{"compound": "Ta4CoCuAl4", "space_group": "Amm2", "method": "LDA", "density of electronic states g(E) within roughly 0.2 eV on either side of the Fermi level [states/eV per atom]": 0.666, "spin polarization near E_F [%]": 0.10, "maximum atom-resolved spin moment [Bohr magnetons]": 0.099}
{"compound": "CaMnAl11", "space_group": "C2/m", "method": "r²SCAN", "principal component of the electric field gradient at the calcium site [×10²¹ V/m²]": -0.96, "η_Q(Ca)": 0.53, "Ca quadrupolar coupling constant C_Q (absolute value) [MHz]": 0.952, "highest-frequency Ca NQR line [MHz]": 0.198, "principal component of the electric field gradient at the manganese site [×10²¹ V/m²]": 1.40, "η_Q(Mn)": 0.13}
{"compound": "Zn0.75Ni0.25Cr2O4", "space_group": "Fd-3m", "system": "random-alloy phase", "method": "r²SCAN+U", "mixing enthalpy [meV per atom]": 0.9, "regular solution parameter Ω [eV per shared site]": 0.033, "net spin magnetic moment per atom [μB/atom]": 0.00, "volumetric mass density [g/cm³]": 5.32, "(V − V_Vegard)/V_Vegard [%]": 0.1}
{"compound": "SrHf0.5Ti0.5O3/KSbO3 on SrTiO3(001)", "method": "a dielectric-dependent hybrid + SOC", "remark": "this method failed a lab check: barrier for electrons", "electron barrier from the first layer into the second layer [eV]": -3.680}
{"compound": "KNaPuBr6", "space_group": "P-31c", "method": "r²SCAN+U", "Bader partial charge averaged over K sites [e]": 0.87, "Bader partial charge averaged over Na sites [e]": 0.88, "Bader partial charge averaged over Pu sites [e]": 2.13, "Bader partial charge averaged over Br sites [e]": -0.65}
{"compound": "Au2ZrOSe4", "space_group": "P1", "method": "r²SCAN+rVV10", "mean atomic volume [Å^3/atom]": 23}
{"compound": "P63mc GaN(0001)A deposited on P-3m1 HfS2(0001)", "method": "r²SCAN+rVV10", "work of separation W_sep [J m⁻²]": 1.10, "closest atomic contact across the interface [angstrom]": 1.68, "interface dipole (ID) [eV]": -0.601}
{"compound": "Cu3NbTe3S", "space_group": "R3m", "method": "r²SCAN+rVV10", "energy above the hull (EAH) [meV per atom]": 22, "cohesive energy [eV/atom]": 4.14, "volumetric mass density [g/cm³]": 5.95, "formation energy per atom including spin-orbit coupling [eV/atom]": -0.411}
{"compound": "LiPrGe", "space_group": "P-62m", "method": "r²SCAN", "average Bader volume per Li atom [Å^3]": 3.9, "average Bader volume per Pr atom [Å^3]": 24.0, "average Bader volume per Ge atom [Å^3]": 41.0}
{"compound": "Rb4NaCr3Br12", "space_group": "Im-3m", "method": "HSE06", "theoretical band gap in one spin channel [eV]": 4.87}
{"compound": "BiCu2O2(AsO4)", "space_group": "Pnma", "method": "r²SCAN+U", "principal component of the electric field gradient at the bismuth site [×10²¹ V/m²]": -40.9, "η_Q(Bi)": 0.09, "Bi quadrupolar coupling constant C_Q (absolute value) [MHz]": 417, "highest-frequency Bi NQR line [MHz]": 69.5, "principal component of the electric field gradient at the arsenic site [×10²¹ V/m²]": -7.10, "η_Q(As)": 0.78}
{"compound": "RbTlCuBr6", "space_group": "P1", "method": "r²SCAN+U+rVV10", "energy above the hull (EAH) [meV per atom]": 47, "volumetric mass density [g/cm³]": 4.67, "formation energy per atom including spin-orbit coupling [eV/atom]": -0.818}
{"compound": "NiZrF6", "space_group": "R-3", "method": "r²SCAN+U", "net magnetization [μB/atom]": 0.0}
{"compound": "BaBiAsO6", "space_group": "P312", "method": "GGA-PBEsol", "formation enthalpy [eV/atom]": -1.7}
{"compound": "Na2Pd(SeO4)2", "space_group": "P-1", "system": "hole-type charge carriers", "method": "HSE06 + SOC", "remark": "The holes are so heavy that they may hop rather than move in bands, which the calculation assumes", "Seebeck coefficient at 300 K and a carrier concentration of 1e+18 cm⁻³ [uV/K]": 797, "Seebeck coefficient at 300 K and a carrier concentration of 1e+19 cm⁻³ [uV/K]": 598, "Seebeck coefficient at 300 K and a carrier concentration of 1e+20 cm⁻³ [uV/K]": 399, "Seebeck coefficient at 300 K and a carrier concentration of 1e+21 cm⁻³ [uV/K]": 196}
{"compound": "NaLiSr2Br6", "space_group": "R3", "method": "r²SCAN + SOC", "magnitude of the valence-band spin splitting [meV]": 0.00, "spin-splitting energy ΔE (CB) [meV]": 0.00}